First-principles data

| Formula | Space group | Functional | Result |
|---|---|---|---|
| InCu₂Ca | Pmma, no. 51 | DFT-r2SCAN | electric field gradient (EFG) Vzz at calcium nuclei 1.61 ×10²¹ V/m²; EFG asymmetry parameter η at the Ca site 0.14; absolute value of the nuclear quadrupole coupling constant of calcium 1.59 MHz; highest NQR transition frequency for Ca 0.339 MHz; electric field gradient (EFG) Vzz at indium nuclei 3.78 ×10²¹ V/m²; EFG asymmetry parameter η at the In site 0.34 |
| GaPdCaGe₂ | I4mm, no. 107 | DFT-r2SCAN | electric field gradient (EFG) Vzz at germanium nuclei 9.17 ×10²¹ V/m²; EFG asymmetry parameter η at the Ge site 0.90; absolute value of the nuclear quadrupole coupling constant of germanium 43.4 MHz; highest NQR transition frequency for Ge 6.74 MHz |
| AcPO4 | P21/c | DFT-r2SCAN | electric field gradient (EFG) Vzz at actinium nuclei 20.6 ×10²¹ V/m²; EFG asymmetry parameter η at the Ac site 0.66; electric field gradient (EFG) Vzz at phosphorus nuclei -0.93 ×10²¹ V/m²; EFG asymmetry parameter η at the P site 0.99 |
| Ag2Zn(SCN)4 | C2/c | DFT-r2SCAN | electric field gradient (EFG) Vzz at silver nuclei -3.80 ×10²¹ V/m²; EFG asymmetry parameter η at the Ag site 0.95; electric field gradient (EFG) Vzz at zinc nuclei 3.18 ×10²¹ V/m²; EFG asymmetry parameter η at the Zn site 0.17; absolute value of the nuclear quadrupole coupling constant of zinc 9.37 MHz; highest NQR transition frequency for Zn 2.79 MHz |
| In₂NiSr₂ | C2/m, no. 12 | DFT-r2SCAN | electric field gradient (EFG) Vzz at nickel nuclei -0.81 ×10²¹ V/m²; EFG asymmetry parameter η at the Ni site 0.77; absolute value of the nuclear quadrupole coupling constant of nickel 3.17 MHz; highest NQR transition frequency for Ni 1.74 MHz |
| PbAl2Sb2O7 | R32 | DFT-r2SCAN | electric field gradient (EFG) Vzz at lead nuclei -5.89 ×10²¹ V/m²; EFG asymmetry parameter η at the Pb site 0.00; electric field gradient (EFG) Vzz at aluminum nuclei -0.48 ×10²¹ V/m²; EFG asymmetry parameter η at the Al site 0.00; absolute value of the nuclear quadrupole coupling constant of aluminum 1.70 MHz; highest NQR transition frequency for Al 0.511 MHz |
| Mo₂TaO₈ | Cm, no. 8 | r²SCAN+U | electric field gradient (EFG) Vzz at tantalum nuclei 10.6 ×10²¹ V/m²; EFG asymmetry parameter η at the Ta site 0.90; absolute value of the nuclear quadrupole coupling constant of tantalum 809 MHz; highest NQR transition frequency for Ta 158 MHz |
| Mo₆Ta | I4/mmm, no. 139 | DFT-r2SCAN | electric field gradient (EFG) Vzz at tantalum nuclei 3.57 ×10²¹ V/m²; EFG asymmetry parameter η at the Ta site 0.00; absolute value of the nuclear quadrupole coupling constant of tantalum 273 MHz; highest NQR transition frequency for Ta 58.6 MHz |
| In₄Ti₂Sc | I4/mmm, no. 139 | DFT-r2SCAN | electric field gradient (EFG) Vzz at scandium nuclei 3.43 ×10²¹ V/m²; EFG asymmetry parameter η at the Sc site 0.00; absolute value of the nuclear quadrupole coupling constant of scandium 18.2 MHz; highest NQR transition frequency for Sc 3.90 MHz; electric field gradient (EFG) Vzz at titanium nuclei -2.49 ×10²¹ V/m²; EFG asymmetry parameter η at the Ti site 0.00 |
| Sr2Au3ZnSn4 | P-4m2 | DFT-r2SCAN | electric field gradient (EFG) Vzz at strontium nuclei 2.67 ×10²¹ V/m²; EFG asymmetry parameter η at the Sr site 0.16; absolute value of the nuclear quadrupole coupling constant of strontium 19.7 MHz; highest NQR transition frequency for Sr 3.27 MHz; electric field gradient (EFG) Vzz at zinc nuclei -3.28 ×10²¹ V/m²; EFG asymmetry parameter η at the Zn site 0.00 |
| Ti2NiIr9 | P4/mmm | DFT-r2SCAN | electric field gradient (EFG) Vzz at titanium nuclei -0.54 ×10²¹ V/m²; EFG asymmetry parameter η at the Ti site 0.00; absolute value of the nuclear quadrupole coupling constant of titanium 3.21 MHz; highest NQR transition frequency for Ti 0.689 MHz; electric field gradient (EFG) Vzz at nickel nuclei -2.30 ×10²¹ V/m²; EFG asymmetry parameter η at the Ni site 0.00 |
| C₁₃H₂₂B₂N₂Zn | P1̄, no. 2 | r²SCAN+rVV10 | electric field gradient (EFG) Vzz at zinc nuclei -1.71 ×10²¹ V/m²; EFG asymmetry parameter η at the Zn site 0.65; absolute value of the nuclear quadrupole coupling constant of zinc 5.05 MHz; highest NQR transition frequency for Zn 1.42 MHz |
| Au₂Rb₃I | I4/mmm, no. 139 | DFT-r2SCAN | electric field gradient (EFG) Vzz at iodine nuclei 1.82 ×10²¹ V/m²; EFG asymmetry parameter η at the I site 0.00; absolute value of the nuclear quadrupole coupling constant of iodine 30.3 MHz; highest NQR transition frequency for I 9.10 MHz |
| NaY(BH₄)₄ (sodium yttrium borohydride) | C222₁, no. 20 | DFT-r2SCAN | electric field gradient (EFG) Vzz at sodium nuclei -0.79 ×10²¹ V/m²; EFG asymmetry parameter η at the Na site 0.65; absolute value of the nuclear quadrupole coupling constant of sodium 1.99 MHz; highest NQR transition frequency for Na 1.07 MHz; electric field gradient (EFG) Vzz at yttrium nuclei -1.47 ×10²¹ V/m²; EFG asymmetry parameter η at the Y site 0.44 |
| Bi₂Sn₄Ba | C2/m, no. 12 | r²SCAN+rVV10 | electric field gradient (EFG) Vzz at barium nuclei 3.73 ×10²¹ V/m²; EFG asymmetry parameter η at the Ba site 0.43; absolute value of the nuclear quadrupole coupling constant of barium 21.3 MHz; highest NQR transition frequency for Ba 11.0 MHz; electric field gradient (EFG) Vzz at bismuth nuclei -52.2 ×10²¹ V/m²; EFG asymmetry parameter η at the Bi site 0.97 |
| CeRu4Sn6 | I-42m | DFT-r2SCAN | electric field gradient (EFG) Vzz at ruthenium nuclei 4.92 ×10²¹ V/m²; EFG asymmetry parameter η at the Ru site 0.00; absolute value of the nuclear quadrupole coupling constant of ruthenium 54.7 MHz; highest NQR transition frequency for Ru 16.4 MHz |